Simulation summary

Within DFT-PBEsol, Ga2Al4N3As3 (Cm) is found to have a volume of the unit cell (Z = 2) of 385.3 Å³ and a volume per atom of 16.05 Å³.
ordered NaTa0.5Nb0.5O3 (P4/m) was studied in SevenNet-l3i5 (machine-learned potential), where its volume of the unit cell equals 123.8 Å³ and its number of atoms in the cell equals 10.
Within PET-OMat-S (machine-learned potential), W3Ru (P2/m) is found to have a volume of the unit cell of 62.70 Å³ and a number of atoms in the cell of 4.
Within MACE-MPA-0 (machine-learned potential), BiSbSe3 (Cc) (remark: doubtful: it relaxed to a cell whose proportions differ from the given one's by over 8%) is found to have a volume of the unit cell (Z = 4) of 623.7 Å³.